First-principles data

Calculations on W3MoO12 (tungsten molybdenum oxide) (I4mm, no. 107) with DFT (r2SCAN) yield a unit cell volume of 449.2 Å³, a number of formula units Z of 2 and a volume per atom of 14.04 Å³.
With rev-vdW-DF2, we obtain for ScGeBiTe4 (R3m, no. 160) a unit cell volume (hexagonal axes) of 640.8 Å³ and a number of formula units Z of 3.
With rSCAN, we obtain for Cs2FCl (P4/mbm, no. 127) a unit cell volume of 256.2 Å³ and a number of atoms in the cell of 8.
Calculations on CeRuFe intermetallic (Imma, no. 74) with PET-OMat-S (machine-learned potential) yield a unit cell volume (12 atoms) of 204.1 Å³.
Calculations on CuCoIn2Se5 (copper cobalt indium selenide) (P1, no. 1) with r2SCAN+rVV10 yield a unit cell volume (72 atoms) of 1660 Å³.
Calculations on Hf2CS2 (R-3m, no. 166) with DFT (r2SCAN) yield a unit cell volume (hexagonal axes, 15 atoms) of 271.8 Å³.
With PET-MAD-S 1.6 (machine-learned potential), we obtain for Nb4TaN5 (Amm2) a unit cell volume (20 atoms) of 218.3 Å³ and a volume per atom of 10.92 Å³.
With hybrid DFT (HSE06), we obtain for rock-salt scandium monoselenide a unit cell volume (8 atoms) of 160.6 Å³.
Calculations on Hf3Co4Ge2Si2 (Immm) with DFT (r2SCAN) yield a unit cell volume of 308.4 Å³ and a number of formula units Z of 2.
With DFT (PBE), we obtain for Na2BeF4 (P-3m1) a unit cell volume of 175.3 Å³ and a number of atoms in the cell of 14.
Calculations on ScHfAg intermetallic (P21/m, no. 11) with hybrid DFT (HSE06) yield a unit cell volume of 126.5 Å³, a number of formula units Z of 2 and a volume per atom of 21.08 Å³.
Calculations on Y2SeS (R3m, no. 160) with DFT (PBEsol) yield a unit cell volume (hexagonal axes) of 262.2 Å³ and a number of formula units Z of 3.
Calculations on cobalt phosphorus trisulfide (C2/m, no. 12) with rev-vdW-DF2 yield a unit cell volume of 346.5 Å³ and a number of atoms in the cell of 20.
With hybrid DFT (HSE06), we obtain for La4PdPtSi6 (lanthanum palladium platinum silicide) (C2, no. 5) a unit cell volume (Z = 2) of 518.8 Å³ and a volume per atom of 21.62 Å³.
With DFT (r2SCAN), we obtain for Sn2Cu5S7 (C2) a unit cell volume (Z = 2) of 546.2 Å³.
With r2SCAN+rVV10, we obtain for NdScTe6 (neodymium scandium telluride) (Pmmn, no. 59) a unit cell volume of 476.2 Å³ and a number of atoms in the cell of 16.
With DFT (r2SCAN), we obtain for Zr2NF2 (P-3m1) a unit cell volume of 65.55 Å³, a number of atoms in the cell of 5 and a volume per atom of 13.11 Å³.
Calculations on wurtzite MgO (P63mc) with DFT (r2SCAN) (remark: doubtful) yield a unit cell volume (4 atoms) of 46.94 Å³.
Calculations on SnSb2S2Te2 (R3m, no. 160) with rev-vdW-DF2 yield a unit cell volume (hexagonal axes) of 592.4 Å³, a number of atoms in the cell of 21 and a volume per atom of 28.21 Å³.
Calculations on NbWCN (Pmn21, no. 31) with DFT (PBEsol) yield a unit cell volume of 83.98 Å³ and a number of formula units Z of 2.
Calculations on CaLaNi2As2 (P-3m1) with PET-OMat-S (machine-learned potential) yield a unit cell volume (6 atoms) of 120.8 Å³.
With DFT (PBEsol), we obtain for Cd3STe2 (P1) a unit cell volume of 326.3 Å³ and a number of atoms in the cell of 12.
Calculations on Sn3S2Se (Immm, no. 71) with PET-OMAD-S (machine-learned potential) yield a unit cell volume (12 atoms) of 294.0 Å³.
Calculations on Nb3ZrSi2Sn2 (P-6m2, no. 187) with DFT (r2SCAN) yield a unit cell volume of 317.6 Å³ and a number of atoms in the cell of 16.
With rev-vdW-DF2, we obtain for Hf2ZrS2Se4 (C2/m, no. 12) a unit cell volume (Z = 2) of 437.8 Å³ and a volume per atom of 24.32 Å³.
Calculations on AuAlTe2 (gold aluminum telluride) (P-3m1, no. 164) with DFT (PBEsol) yield a unit cell volume (4 atoms) of 95.37 Å³.
Calculations on CaBi2F8 (calcium bismuth fluoride) (I4/mmm, no. 139) with DFT (r2SCAN) yield a unit cell volume of 346.3 Å³ and a number of atoms in the cell of 22.
With DFT (r2SCAN), we obtain for ThRu2SiP (P4/mmm) a unit cell volume of 169.1 Å³ and a number of formula units Z of 2.
With DFT (r2SCAN), we obtain for NaAgF2 (sodium silver fluoride) (P63/mmc, no. 194) a unit cell volume (8 atoms) of 105.6 Å³.
With HSE12, we obtain for Sr4SbAs (P4/mmm) a unit cell volume of 221.7 Å³, a number of atoms in the cell of 6 and a volume per atom of 36.96 Å³.
With DFT (r2SCAN), we obtain for rock-salt titanium mononitride a unit cell volume of 76.35 Å³ and a number of formula units Z of 4.
With optB86b-vdW, we obtain for Hf3Te2 (hafnium telluride) (P4/mnc, no. 128) a unit cell volume of 1298 Å³ and a number of formula units Z of 10.